Computed values

formula & space group & theory & result \\
\hline
CdZr4(PO4)6 & R-3 & r2SCAN & 2p orbital population per O atom (occupied states) 5.0; occupied O 2p band center relative to the valence band maximum -2.73 eV \\
HgPuI3 & P-1 & r2SCAN+rVV10 & 5d orbital population per Hg atom (occupied states) 10; occupied Hg 5d band center relative to the valence band maximum -4.60 eV; 6d orbital population per Pu atom (occupied states) 2.0; 5f orbital population per Pu atom (occupied states) 5.3; occupied Pu 5f band center relative to the valence band maximum -0.81 eV; 5p orbital population per I atom (occupied states) 5.2 \\
SnFrSbTe$_3$ & P2$_1$/m & r2SCAN+rVV10 & 5s orbital population per Sn atom (occupied states) 1.7; occupied Sn 5s band center relative to the valence band maximum -6.53 eV; 5p orbital population per Sn atom (occupied states) 2.2; 5s orbital population per Sb atom (occupied states) 2.0; occupied Sb 5s band center relative to the valence band maximum -8.62 eV; 5p orbital population per Sb atom (occupied states) 2.6 \\
MoTaTi & Cm & r2SCAN & 3d orbital population per Ti atom (occupied states) 2.8; barycentre of the filled part of the Ti 3d band referenced to the Fermi energy -1.45 eV; 5d orbital population per Ta atom (occupied states) 4.0; barycentre of the filled part of the Ta 5d band referenced to the Fermi energy -1.94 eV; 4d orbital population per Mo atom (occupied states) 5.4; barycentre of the filled part of the Mo 4d band referenced to the Fermi energy -1.98 eV \\
Ag$_2$LaBr$_5$ & C2/c & r2SCAN+rVV10 & 4d orbital population per Ag atom (occupied states) 9.9; occupied Ag 4d band center relative to the valence band maximum -2.24 eV; 5d orbital population per La atom (occupied states) 1.6; 4f orbital population per La atom (occupied states) 0.2; occupied La 4f band center relative to the valence band maximum -1.69 eV; 4p orbital population per Br atom (occupied states) 5.4 \\
Ru$_5$MnHf$_4$ & P4/mmm & r2SCAN & 5d orbital population per Hf atom (occupied states) 2.9; barycentre of the filled part of the Hf 5d band referenced to the Fermi energy -2.81 eV; 3d orbital population per Mn atom (occupied states) 5.4; barycentre of the filled part of the Mn 3d band referenced to the Fermi energy -2.74 eV; 4d orbital population per Ru atom (occupied states) 7.4; barycentre of the filled part of the Ru 4d band referenced to the Fermi energy -2.48 eV \\
TlBaVF6 & P3m1 & r2SCAN+U & 3d orbital population per V atom (occupied states) 2.9; occupied V 3d band center relative to the valence band maximum -2.35 eV; 2p orbital population per F atom (occupied states) 5.7; occupied F 2p band center relative to the valence band maximum -4.53 eV \\
Ti$_4$NiS$_8$ & R-3m & r2SCAN & 3d orbital population per Ni atom (occupied states) 8.5; barycentre of the filled part of the Ni 3d band referenced to the Fermi energy -2.88 eV; 3d orbital population per Ti atom (occupied states) 2.7; barycentre of the filled part of the Ti 3d band referenced to the Fermi energy -3.50 eV; 3p orbital population per S atom (occupied states) 4.6; barycentre of the filled part of the S 3p band referenced to the Fermi energy -3.73 eV \\
Al$_3$AgPt$_4$Y$_2$ & P-4m2 & r2SCAN & 3p orbital population per Al atom (occupied states) 2.3; barycentre of the filled part of the Al 3p band referenced to the Fermi energy -3.60 eV \\
NpYLi$_2$F$_8$ & I-4 & r2SCAN+U & 2p orbital population per F atom (occupied states) 5.6; occupied F 2p band center relative to the valence band maximum -5.89 eV \\
ZnCu$_6$Rh & P-6m2 & r2SCAN & 4d orbital population per Rh atom (occupied states) 8.7; barycentre of the filled part of the Rh 4d band referenced to the Fermi energy -2.24 eV; 3d orbital population per Cu atom (occupied states) 9.8; barycentre of the filled part of the Cu 3d band referenced to the Fermi energy -2.92 eV; 3d orbital population per Zn atom (occupied states) 10; barycentre of the filled part of the Zn 3d band referenced to the Fermi energy -7.64 eV \\
LaNiAu & C2/m & r2SCAN & 5d orbital population per Au atom (occupied states) 9.6; barycentre of the filled part of the Au 5d band referenced to the Fermi energy -4.91 eV \\